First-principles data

Compound	Symmetry	System	Theory	Remark	Electron work function [eV]
Ba2InTe4(001) slab	P2_1/m, No. 11	9.3 Å film	r2SCAN+SOC	doubtful	3.22
MgHf2C(11-20) slab	R3m, No. 160	6.5 Å film	PBEsol	-	3.31
MgZr2Ti(001) slab	P4/mmm, No. 123	Mg termination above Zr	r2SCAN	-	3.49
FeCoPI	Pmm2, No. 25	nanosheet, 3 layers	r2SCAN	doubtful	3.02
Nb2V4InSn(001) slab	Pmmn, No. 59	-	r2SCAN	-	4.52
TaMn2B4	Immm	(110) surface	r2SCAN	-	4.48
La5P4Se	Immm	(010) surface, ending in La5P4Se over La5P4Se	r2SCAN+rVV10	-	3.03
Hf3Pd2NiGaAl2(010) slab	Amm2, No. 38	6.1 Å film	PBEsol	-	4.08
HfMoO4(100) slab	Cmmm, No. 65	-	r2SCAN	-	5.19
Tb2CdGe2	P4/mbm	(100) surface	r2SCAN	-	4.02
HfMn4P2(001) slab	P4_2/mnm, No. 136	9.0 Å film	LDA	-	4.69
Pd5Se2(111) slab	C2/c, No. 15	-	r2SCAN	-	4.93
ScMnAsO	P4/nmm	(100) surface, ending in ScMnAsO over ScMnAsO	r2SCAN	-	3.33
Fe9Si(121) slab	I4_1/a, No. 88	-	r2SCAN	-	4.30
Co3Zn2Ge2	-	(0001)-oriented film, about 13 Å thick (on the ordered crystal's own axes), with Cd for the outermost Zn	r2SCAN	-	3.84
Tb16B4Br23(110) slab	C2/m, No. 12	5 Br (out of 9 Br) termination above 5 Tb	r2SCAN+rVV10	-	4.14
LiYAsH(001) slab	P4/nmm, No. 129	-	r2SCAN+rVV10	-	3.37
Ti3Ni4Al2(01-13) slab	P-3m1, No. 164	no spin	r2SCAN	-	4.45
CaPtSi	P213	(110) surface, ending in half a plane of Ca over CaPtSi	r2SCAN	-	2.92
MnIr4(121) slab	I4/m, No. 87	-	r2SCAN	-	5.20
ThPt2Al2	P4/nmm	(103) surface	r2SCAN	-	4.05
Fe5SiB2	I4/mcm	(001) surface	PBEsol	-	4.62
Sc3AgN(110) slab	I4/mcm, No. 140	Sc2Ag2 termination above Sc	r2SCAN	-	3.14
ThCr2Si2-type SrPd2Sb2(101) slab	I4/mmm, No. 139	a half-occupied layer of Sr termination above Pd	r2SCAN	-	2.85